Task: estimate the r²SCAN + spin-orbit coupling result for orthorhombic Bi3Sr2 (Pnna) (remark: The undoped crystal's own electrons and holes change the coefficient by 10 μV/K or more up to 10²¹ per cm³ at 300 K, up to 10²¹ at 600 K and up to 10²¹ at 900 K, and the second set's often at heavier doping and lower temperature too. Those values, of which some even have their sign reversed, hang on the overlap, and on giving electrons and holes the same relaxation time. r2SCAN can close a real gap. HSE06 gives these bands no gap).
Answer: intrinsic conductivity normalised by the relaxation time τ at room temperature 120 ×10¹⁸ per Ω m s, intrinsic conductivity normalised by the relaxation time τ at 600 K 120 ×10¹⁸ per Ω m s and intrinsic conductivity normalised by the relaxation time τ at 900 K 120 ×10¹⁸ per Ω m s

Q: What does EV93 give for C3H2F6O4S2 (P21) (at 4 GPa) (remark: doubtful)?
A: The conduction-band effective mass is 5.02 m_e.

Q: What does r2SCAN meta-GGA give for rhombohedral Ir3ScBa4O12 (R-3m)?
A: The density of states at the Fermi level is 0.38 per eV per atom.

Q: What does r²SCAN+U+rVV10 give for monoclinic CuPb5Br12 (C2/m)?
A: The magnetization is 0.019 T.

Q: What does r2SCAN meta-GGA give for tetragonal Ti4LaSr2NaO12 (P-42m)?
A: The n(La 5d) per atom summed over filled states is 1.1, the band center ε_5d − E_VBM of occupied La states is -3.00 eV, the n(La 4f) per atom summed over filled states is 0.2, the band center ε_4f − E_VBM of occupied La states is -1.91 eV, the n(Ti 3d) per atom summed over filled states is 2.0 and the band center ε_3d − E_VBM of occupied Ti states is -3.40 eV.

Task: estimate the r2SCAN meta-GGA result for Ta2Nb2Ru (I4/mmm).
Answer: n(Ta 5d) per atom summed over filled states 3.8, barycentre of the filled part of the Ta 5d band referenced to the Fermi energy -2.50 eV, n(Nb 4d) per atom summed over filled states 4.3, barycentre of the filled part of the Nb 4d band referenced to the Fermi energy -1.87 eV, n(Ru 4d) per atom summed over filled states 7.3 and barycentre of the filled part of the Ru 4d band referenced to the Fermi energy -3.19 eV

Task: estimate the r²SCAN+rVV10 result for cubic LuNaFr2Br6 (Fm-3m).
Answer: energy above the hull (EAH) 0.0 meV atom⁻¹, ρ 5.35 g/cm^3 and spin-orbit-corrected formation energy per atom -2.060 eV per atom

Task: estimate the r2SCAN meta-GGA result for CsKCaH4 (I4mm).
Answer: energy above the hull (EAH) 26 meV atom⁻¹, energy of cohesion 2.28 eV per atom and ρ 2.37 g/cm^3

Q: What does r²SCAN+rVV10 give for rhombohedral CoLa (R-3m)?
A: The on-site magnetic moment m_La is 0.07 Bohr magnetons and the on-site magnetic moment m_Co is 1.72 Bohr magnetons.

Q: What does SevenNet-l3i5 (machine-learned potential) give for tetragonal ZnMn3La2Si4 (P-4m2) (remark: without LO-TO splitting)?
A: The maximum zone-center phonon frequency (no LO-TO splitting) is 342 cm-1.

Task: estimate the r2SCAN meta-GGA result for BaAg5Sn7 (Imm2).
Answer: nearest-neighbour bond length d(Ag–Sn) 2.88 angstrom, minimum Ag–Ag interatomic distance 2.93 angstrom, minimum Sn–Sn interatomic distance 2.93 angstrom and nearest-neighbour bond length d(Ba–Sn) 3.45 angstrom

Task: estimate the r²SCAN+U result for monoclinic Ni2BiK3O6 (C2/m).
Answer: electron mass 9° off the a-axis 0.54 m_e, electron effective mass along the b axis 0.58 m_e and conduction-band effective mass at 9° from the normal to the (001) plane 0.74 m_e